Computed values

NbNiB2 (space group Pnma) by r2SCAN with spin–orbit coupling (remark: The undoped crystal's own electrons and holes change the coefficient by 10 μV/K or more up to 10²¹ per cm³ at 300 K, up to 10²¹ at 600 K and up to 10²¹ at 900 K, and the second set's often at heavier doping and lower temperature too. Those values, of which some even have their sign reversed, hang on the overlap, and on giving electrons and holes the same relaxation time. r2SCAN can close a real gap) -> intrinsic conductivity normalised by the relaxation time τ at 300 K 170 ×10¹⁸ per Ω m s, intrinsic conductivity normalised by the relaxation time τ at 600 K 180 ×10¹⁸ per Ω m s, intrinsic conductivity normalised by the relaxation time τ at 900 K 180 ×10¹⁸ per Ω m s
Sr$_{2}$AlSiP (space group P2$_{1}$/m, monoclinic) by HSE06 with spin–orbit coupling -> intrinsic conductivity normalised by the relaxation time τ at 600 K 0.0076 ×10¹⁸ per Ω m s, intrinsic conductivity normalised by the relaxation time τ at 900 K 0.14 ×10¹⁸ per Ω m s
La$_{3}$MoN$_{5}$ (space group I4/mcm, tetragonal) by HSE06 with spin–orbit coupling -> intrinsic conductivity normalised by the relaxation time τ at 900 K 0.0018 ×10¹⁸ per Ω m s
BaIn2As2 (space group P2/m) by HSE06 with spin–orbit coupling -> intrinsic conductivity normalised by the relaxation time τ at 600 K 0.0039 ×10¹⁸ per Ω m s, intrinsic conductivity normalised by the relaxation time τ at 900 K 0.061 ×10¹⁸ per Ω m s